Q: What does DFT (r2SCAN) give for MgCoGe (space group Pnma, #62)?
A: The field gradient Vzz (Mg) is -1.15 ×10²¹ V/m², the field gradient's asymmetry (Mg) is 0.23, the quadrupole coupling size (Mg) is 5.55 MHz, the highest NQR line (Mg) is 1.65 MHz, the field gradient Vzz (Co) is 2.43 ×10²¹ V/m² and the field gradient's asymmetry (Co) is 0.40.

Task: estimate the DFT (r2SCAN) result for SrNi5Si2 (space group Immm, #71).
Answer: field gradient Vzz (Sr) -1.28 ×10²¹ V/m², field gradient's asymmetry (Sr) 0.77, quadrupole coupling size (Sr) 9.43 MHz, highest NQR line (Sr) 1.49 MHz, field gradient Vzz (Si) 1.55 ×10²¹ V/m² and field gradient's asymmetry (Si) 0.24

Task: estimate the DFT (r2SCAN) result for Zr5Ga2Al (space group I4/mcm, #140).
Answer: field gradient Vzz (Ga) -4.17 ×10²¹ V/m², field gradient's asymmetry (Ga) 0.68, quadrupole coupling size (Ga) 17.2 MHz, highest NQR line (Ga) 9.25 MHz, field gradient Vzz (Al) 0.29 ×10²¹ V/m² and field gradient's asymmetry (Al) 0.00

Task: estimate the r2SCAN+rVV10 result for C14H16ClNO2 (space group P21).
Answer: field gradient Vzz (N) -8.19 ×10²¹ V/m², field gradient's asymmetry (N) 0.05, quadrupole coupling size (N) 4.05 MHz, highest NQR line (N) 3.08 MHz, field gradient Vzz (Cl) 34.3 ×10²¹ V/m² and field gradient's asymmetry (Cl) 0.14

Q: What does DFT (r2SCAN) give for La4PdAl12 (space group Im-3m, #229)?
A: The field gradient Vzz (La) is 5.21 ×10²¹ V/m², the field gradient's asymmetry (La) is 0.00, the quadrupole coupling size (La) is 26.0 MHz, the highest NQR line (La) is 5.56 MHz and the field gradient Vzz (Pd) is 0.00 ×10²¹ V/m².

Task: estimate the DFT (r2SCAN) result for La2Ir3PtAl4 (space group P-4m2, #115).
Answer: field gradient Vzz (La) 3.49 ×10²¹ V/m², field gradient's asymmetry (La) 0.15, quadrupole coupling size (La) 17.4 MHz and highest NQR line (La) 3.72 MHz

Task: estimate the DFT (r2SCAN) result for Y3RhIr2InSn2 (space group Amm2).
Answer: field gradient Vzz (Sn) -2.98 ×10²¹ V/m² and field gradient's asymmetry (Sn) 0.85

Q: What does r2SCAN+rVV10 give for K3Np2ZrS6 (space group C2/m, #12)?
A: The field gradient Vzz (Zr) is 1.70 ×10²¹ V/m², the field gradient's asymmetry (Zr) is 0.59, the quadrupole coupling size (Zr) is 7.25 MHz and the highest NQR line (Zr) is 2.05 MHz.

Task: estimate the DFT (r2SCAN) result for Ta5RuPt4 (space group P4/mmm, #123).
Answer: field gradient Vzz (Ru) 5.80 ×10²¹ V/m², field gradient's asymmetry (Ru) 0.00, quadrupole coupling size (Ru) 64.5 MHz and highest NQR line (Ru) 19.4 MHz

Q: What does DFT (r2SCAN) give for La3Cu2Zn2Si4 (space group Immm, #71)?
A: The field gradient Vzz (Cu) is 5.10 ×10²¹ V/m², the field gradient's asymmetry (Cu) is 0.37, the quadrupole coupling size (Cu) is 27.1 MHz, the highest NQR line (Cu) is 13.9 MHz, the field gradient Vzz (Zn) is -3.38 ×10²¹ V/m² and the field gradient's asymmetry (Zn) is 0.26.

Task: estimate the DFT (r2SCAN) result for LiBaGaN2 (space group C2/m, #12).
Answer: field gradient Vzz (Li) 0.103 ×10²¹ V/m², field gradient's asymmetry (Li) 0.57, quadrupole coupling size (Li) 0.100 MHz, highest NQR line (Li) 0.053 MHz, field gradient Vzz (Ba) -20.4 ×10²¹ V/m² and field gradient's asymmetry (Ba) 0.83

Task: estimate the DFT (r2SCAN) result for TiMoPt2 (space group P4/mmm, #123).
Answer: field gradient Vzz (Ti) 1.66 ×10²¹ V/m², field gradient's asymmetry (Ti) 0.00, quadrupole coupling size (Ti) 9.91 MHz, highest NQR line (Ti) 2.12 MHz and field gradient's asymmetry (Mo) 0.00

Task: estimate the r2SCAN+rVV10 result for Sr4Sb3 (space group I-43d).
Answer: field gradient Vzz (Sr) -2.01 ×10²¹ V/m², field gradient's asymmetry (Sr) 0.00, quadrupole coupling size (Sr) 14.9 MHz, highest NQR line (Sr) 2.48 MHz, field gradient Vzz (Sb) 4.71 ×10²¹ V/m² and field gradient's asymmetry (Sb) 0.00

Task: estimate the DFT (r2SCAN) result for NaBa3SbO6 (space group R-3c).
Answer: field gradient Vzz (O) 7.61 ×10²¹ V/m², field gradient's asymmetry (O) 0.10, quadrupole coupling size (O) 4.71 MHz and highest NQR line (O) 1.41 MHz

Task: estimate the DFT (r2SCAN) result for CaB3O4(OH)3·H2O (space group P21/c).
Answer: field gradient Vzz (Ca) 3.04 ×10²¹ V/m², field gradient's asymmetry (Ca) 0.27, quadrupole coupling size (Ca) 3.00 MHz and highest NQR line (Ca) 0.638 MHz

Task: estimate the DFT (r2SCAN) result for Y3CoAl3Ge2 (space group P-62m).
Answer: field gradient Vzz (Al) -2.58 ×10²¹ V/m², field gradient's asymmetry (Al) 0.12, quadrupole coupling size (Al) 9.16 MHz, highest NQR line (Al) 2.74 MHz, field gradient Vzz (Ge) -9.69 ×10²¹ V/m² and field gradient's asymmetry (Ge) 0.00

Q: What does DFT (r2SCAN) give for Pt3Sb (space group Cmmm, #65)?
A: The field gradient Vzz (Sb) is -4.65 ×10²¹ V/m², the field gradient's asymmetry (Sb) is 0.19, the quadrupole coupling size (Sb) is 61.1 MHz and the highest NQR line (Sb) is 18.2 MHz.

Q: What does DFT (r2SCAN) give for Sr2RuGa3 (space group P63/mmc)?
A: The field gradient Vzz (Sr) is 5.05 ×10²¹ V/m², the field gradient's asymmetry (Sr) is 0.00, the quadrupole coupling size (Sr) is 37.2 MHz, the highest NQR line (Sr) is 6.20 MHz, the field gradient Vzz (Ru) is -6.29 ×10²¹ V/m² and the field gradient's asymmetry (Ru) is 0.00.

Task: estimate the r2SCAN+rVV10 result for TlSrScBr6 (space group P-31c, #163).
Answer: field gradient Vzz (Sc) -0.22 ×10²¹ V/m², field gradient's asymmetry (Sc) 0.00, quadrupole coupling size (Sc) 1.19 MHz, highest NQR line (Sc) 0.254 MHz, field gradient Vzz (Br) 11.6 ×10²¹ V/m² and field gradient's asymmetry (Br) 0.75

Q: What does DFT (r2SCAN) give for ZrPd6In5 (space group Immm, #71)?
A: The field gradient Vzz (Zr) is 2.97 ×10²¹ V/m², the field gradient's asymmetry (Zr) is 0.03, the quadrupole coupling size (Zr) is 12.6 MHz and the highest NQR line (Zr) is 3.79 MHz.

Q: What does r2SCAN+rVV10 give for ScHCl2 (space group P6_3/mmc, #194)?
A: The field gradient Vzz (Sc) is 2.19 ×10²¹ V/m², the field gradient's asymmetry (Sc) is 0.00, the quadrupole coupling size (Sc) is 11.7 MHz, the highest NQR line (Sc) is 2.50 MHz, the field gradient Vzz (H) is -0.62 ×10²¹ V/m² and the field gradient's asymmetry (H) is 0.00.

Task: estimate the r2SCAN+U result for YCrMoO6 (space group P-31c, #163).
Answer: field gradient Vzz (Y) -1.93 ×10²¹ V/m², field gradient's asymmetry (Y) 0.00, field gradient Vzz (Cr) -0.154 ×10²¹ V/m², field gradient's asymmetry (Cr) 0.00, quadrupole coupling size (Cr) 0.559 MHz and highest NQR line (Cr) 0.279 MHz

Task: estimate the DFT (r2SCAN) result for Y3Pd8Zn (space group R3m).
Answer: field gradient Vzz (Zn) -2.66 ×10²¹ V/m², field gradient's asymmetry (Zn) 0.00, quadrupole coupling size (Zn) 7.84 MHz and highest NQR line (Zn) 2.35 MHz

Task: estimate the DFT (r2SCAN) result for Rb2TlTaO4 (space group I-4, #82).
Answer: field gradient Vzz (Tl) 22.5 ×10²¹ V/m², field gradient's asymmetry (Tl) 0.00, field gradient Vzz (Ta) 1.11 ×10²¹ V/m², field gradient's asymmetry (Ta) 0.00, quadrupole coupling size (Ta) 85.4 MHz and highest NQR line (Ta) 18.3 MHz